Computed values

[r²SCAN] Ag₄Au₄Pd [I4/mmm]: cell volume = 306.8 Å³, number of atoms in the cell = 18
[MACE-MPA-0 (machine-learned potential)] Al₂Pd₅U [I4/mmm]: conventional cell volume = 257.1 Å³, number of atoms in the cell = 16
[PBE] Ni₂LaSi₂ [I4/mmm]: unit cell volume = 164.5 Å³, number of formula units Z = 2, volume per atom = 16.45 Å³
[MACE-MPA-0 (machine-learned potential)] ZrS [P4/nmm]: cell volume (Z = 2) = 72.49 Å³
[r2SCAN+rVV10] UPaSb₄ [P4mm]: volume of the unit cell = 164.0 Å³, number of atoms in the cell = 6, volume per atom = 27.34 Å³
[rev-vdW-DF2] NaHSe [C2/m]: unit cell volume (Z = 4) = 287.2 Å³, volume per atom = 23.94 Å³
[PET-OMAD-S (machine-learned potential)] Sn₂PdBa [Pnma]: unit cell volume (16 atoms) = 416.7 Å³
[LDA] GeCO₄ [C2]: conventional cell volume (24 atoms) = 308.3 Å³